Computed values

When B2Dy3Ni13 [P6/mmm] is calculated with r2SCAN (remark: metallic, and in good metals electrons carry most of the heat), the B/G ratio is 2.06, the longitudinal sound velocity vL is 5.49 km/s, the transverse wave speed cT is 2.98 km/s, the average acoustic velocity is 3.33 km/s, the Debye temperature is 427 K and the glass limit of κ_lat is 1.2 W/(m K).
When PtSeTe [P3m1] is calculated with r²SCAN+rVV10, the L* value is 81, the a* (CIELAB colour) is -1, the CIE b* is -3 and the CIELAB chroma C* is 3.
We ran HSE06 with spin–orbit coupling on mobile holes (h⁺) in BiFMgSr [P4/nmm] and found that its thermoelectric power (TEP) at 300 K with doping of 1e+18 per cubic centimetre is 442 μV K⁻¹, its thermoelectric power (TEP) at 300 K with doping of 1e+19 per cubic centimetre is 245 μV K⁻¹, its thermoelectric power (TEP) at 300 K with doping of 1e+20 per cubic centimetre is 68 μV K⁻¹ and its thermoelectric power (TEP) at 300 K with doping of 1e+21 per cubic centimetre is 51 μV K⁻¹.
When double perovskite CoO6Pr2Ti is calculated with HSE06 (remark: 4f levels left out), the theoretical band-gap energy is 3.78 eV.
When Fe11Co2Pd3 [Pm-3m] (double counting: fixed, bands: r2scan, kelvin: 600) is calculated with r²SCAN+DMFT at 600 K with a fixed double counting, the smaller of the magnetic-ion shares of the valence and conduction band edge states in DMFT, taken as 0 when no gap exists or a wide band sets it is 0.00 % and the site-averaged persistent magnetic moment μ_Fe in DMFT is 2.28 μ_B.
We ran r²SCAN+rVV10 on Cl5Rb2Ru [P4/mmm] and found that its shortest Ru–Cl bond length is 2.36 Å and its shortest Rb–Cl bond length is 3.44 Å.
We ran r²SCAN+rVV10 on CaHIO [C2/m] and found that its shear elastic modulus is 12.4 GPa, its elastic modulus is 32.8 GPa, its Poisson coefficient is 0.33, its density ρ is 3.71 g/cc, its inverse volume compressibility is 30.2 GPa and its A^U is 1.1.
We ran r²SCAN+rVV10 on the (100) surface of NdOSe [Cmce] (remark: about 0.9 eV less on a face of like energy; 4f levels left out) and found that its surface EA (semi-local DFT) is 4.05 eV and its semilocal ionisation potential IP = E_vac − EV is 4.79 eV.
When GaN2Sr6 [C2/m] is calculated with r²SCAN+rVV10, the elastic stiffness constant C44 is 22.1 GPa, the elastic stiffness constant C55 is 19.6 GPa, the elastic stiffness constant C66 is 22.2 GPa, the elastic stiffness constant C15 is 9.3 GPa, the elastic stiffness constant C25 is 0.8 GPa and the elastic stiffness constant C35 is -10.5 GPa.
We ran r²SCAN+rVV10 with HSE06 band edges on a P interstitial (P(i)) in CuPt-ordered AsIn2P (in the growth regime where the defect forms most readily) and found that its formation energy in the +3 charge state with the Fermi level at the valence band maximum is 2.71 eV, its formation energy in the +2 charge state with the Fermi level at the valence band maximum is 2.56 eV, its formation energy in the +1 charge state with the Fermi level at the valence band maximum is 2.62 eV, its formation energy in the 0 charge state with the Fermi level at the valence band maximum is 2.86 eV and its formation energy in the -1 charge state with the Fermi level at the valence band maximum is 4.04 eV.
When CrKP2S6Se [C2] is calculated with r²SCAN+rVV10, the E(VB) − E(VB−1) in the spin channel of the valence-band maximum is 0.04 eV.
When NiO6PdY2 [P2_1/c] is calculated with r²SCAN+U and HSE06, the high-frequency relative permittivity is 5.86, the ionic part of the relative permittivity is 9.79, the refractive index is 2.42, the optical anisotropy Δn is 0.081, the normal-incidence reflectivity from ε∞ is 0.172 and the electronic polarizability is 16.7 Å³ per formula unit.